Computed values

r²SCAN+rVV10 predicts that HgAl₂Se₃ (mercury aluminum selenide) [C2/m] has a unit cell volume (24 atoms) of 640.1 Å³.
AM05 predicts that TiSiO4 [F-43m] has a unit-cell volume of 495.4 Å³ and a number of formula units Z of 4.
DFT-r2SCAN gives HoCoGe₂ (holmium cobalt germanide) [Cmcm] a cell volume of 276.0 Å³, a number of atoms in the cell of 16 and a volume per atom of 17.25 Å³.
r²SCAN+rVV10 predicts that NaGeP [P6₃mc] has a volume of the unit cell of 127.8 Å³ and a number of formula units Z of 2.
DFT (LDA) gives Ti2Si3C3Sn2 [R3m] a unit-cell volume (hexagonal axes, Z = 3) of 448.3 Å³.
PET-MAD-S 1.6 (machine-learned potential) predicts that Ag₆InBi intermetallic [Pmm2] has a conventional cell volume (Z = 1) of 156.4 Å³.
DFT-r2SCAN gives Zr₄Au₃In intermetallic [P4/mmm] a unit-cell volume of 161.7 Å³ and a number of formula units Z of 1.
DFT-HSE06 predicts that HfCrSi₂C₄ [P3m1] has a unit cell volume (8 atoms) of 94.99 Å³.
r²SCAN+rVV10 predicts that Li3W2O7 [Cmc21] has a conventional cell volume of 487.7 Å³, a number of atoms in the cell of 48 and a volume per atom of 10.16 Å³.
r²SCANh predicts that Cu₂CdSnSeS₃ [Cm] has a unit cell volume of 351.2 Å³, a number of atoms in the cell of 16 and a volume per atom of 21.95 Å³.
r²SCAN+rVV10 gives K₄ThPu₃Se₈ (potassium thorium plutonium selenide) [R3̄m] a unit cell volume (hexagonal axes) of 1460 Å³, a number of atoms in the cell of 48 and a volume per atom of 30.42 Å³.
DFT-PBEsol predicts that AgIrAu₁₀ intermetallic [P1̄] has a cell volume V (Z = 1) of 200.4 Å³.
DFT-r2SCAN predicts that CaZn₂TeO₆ [R3] has a conventional cell volume (hexagonal axes) of 354.2 Å³ and a number of formula units Z of 3.
DFT-r2SCAN predicts that LaPtCu₂Ga₂ intermetallic [Cmmm] has a volume of the conventional unit cell (12 atoms) of 207.0 Å³.
DFT-r2SCAN gives NaZn2InTe4 [Pmn21] a unit cell volume (Z = 2) of 530.1 Å³ and a volume per atom of 33.13 Å³.
DFT-PBEsol predicts that Cd₂Ru₃O₈ (cadmium ruthenium oxide) [C2/m] has a unit cell volume of 310.9 Å³ and a number of formula units Z of 2.
DFT-r2SCAN predicts that Ag2MgSnS4 [P-42m] has a conventional cell volume of 190.9 Å³ and a number of atoms in the cell of 8.
PBE+D3(BJ) gives HfZrS₂Se₂ [C2/m] a unit cell volume of 277.1 Å³ and a number of formula units Z of 2.
DFT-PBE predicts that SnCdZn₂O₄ (tin cadmium zinc oxide) [Pm] has a cell volume V of 114.9 Å³ and a number of atoms in the cell of 8.
DFT-PBEsol gives CuIn₄ intermetallic [Pm3̄m] a cell volume V of 126.9 Å³, a number of atoms in the cell of 5 and a volume per atom of 25.38 Å³.
r²SCAN+rVV10 gives AuRuF7 [P212121] a cell volume (Z = 4) of 496.8 Å³.
r²SCAN+U gives MnSb₂O₆Se [C2/c] a cell volume of 604.4 Å³ and a number of formula units Z of 4.
optB86b-vdW gives Cs₂LiAlAs₂ (cesium lithium aluminum arsenide) [Cmce] a cell volume V of 1355 Å³, a number of atoms in the cell of 48 and a volume per atom of 28.23 Å³.
DFT-r2SCAN predicts that Mg₃VO₂N₂ [R3̄m] has a unit cell volume (hexagonal axes, Z = 3) of 221.0 Å³ and a volume per atom of 9.210 Å³.
DFT-r2SCAN gives CaRuO₄ (calcium ruthenium oxide) [Pbcn] a unit cell volume of 315.6 Å³, a number of formula units Z of 4 and a volume per atom of 13.15 Å³.
revPBE gives cupric oxide [P4₂/mmc] a cell volume V of 46.65 Å³, a number of formula units Z of 2 and a volume per atom of 11.66 Å³.
HSE06+D3 gives Be4Se3S [I4mm] a unit cell volume (16 atoms) of 289.1 Å³ and a volume per atom of 18.07 Å³.
DFT-r2SCAN gives Sc2Hf2Zr [R-3m] a conventional cell volume (hexagonal axes) of 351.3 Å³ and a number of formula units Z of 3.
SevenNet-l3i5 (machine-learned potential) predicts that ZrTiAg intermetallic [P4/mmm] has a cell volume (Z = 2) of 116.1 Å³ and a volume per atom of 19.35 Å³.
DFT-r2SCAN gives GaAl₄P₂N₃ [C2] a unit cell volume of 276.9 Å³ and a number of atoms in the cell of 20.
HSE12s+SOC gives HfZrN (hafnium zirconium nitride) [Pmn2₁] a unit cell volume of 93.51 Å³, a number of formula units Z of 2 and a volume per atom of 15.59 Å³.
DFT-PBE gives zinc-blende gallium nitride [F4̄3m] a unit-cell volume of 97.35 Å³ and a number of formula units Z of 4.